Formula & Symmetry & Functional & Result \\
\hline
TlAlO2 & R32 & DFT-r2SCAN & volume of the unit cell (hexagonal axes) 356.9 Å³; number of formula units Z 6; volume per atom 14.87 Å³ \\
Nb$_{4}$CoGe & No. 124 & DFT-r2SCAN & cell volume 195.8 Å³; number of atoms in the cell 12 \\
Mn2GeTe3 & P63/mmc & r²SCAN+rVV10 & volume of the unit cell (12 atoms) 298.4 Å³ \\
MgHf$_{2}$Pt$_{4}$Zn & No. 166 & PET-OMat-S (machine-learned potential) & volume of the unit cell (hexagonal axes, 24 atoms) 406.7 Å³; volume per atom 16.94 Å³ \\
Hf$_{4}$PtGa & No. 124 & DFT-r2SCAN & unit-cell volume (12 atoms) 236.5 Å³ \\
SrMg2N2 & C2/m & DFT-r2SCAN & conventional cell volume 433.2 Å³; number of formula units Z 6 \\
L12 ZrRh$_{3}$ & - & vdW-DF-cx & unit cell volume 59.88 Å³; number of formula units Z 1 \\
TiMoCu & No. 216 & DFT-PBEsol & unit cell volume 207.0 Å³; number of atoms in the cell 12; volume per atom 17.25 Å³ \\
Cd2ZnSe2S & Cmc21 & HSEsol & unit cell volume (Z = 4) 594.2 Å³ \\
PdPtPI & No. 156 & SevenNet-0 (machine-learned potential) & unit cell volume 79.55 Å³; number of formula units Z 1 \\
Sc6MnSb2 & P-62m & DFT-r2SCAN & unit cell volume 205.7 Å³; number of formula units Z 1 \\
Hf2Ni & I4/mcm & SCAN+rVV10 & conventional cell volume (12 atoms) 204.3 Å³ \\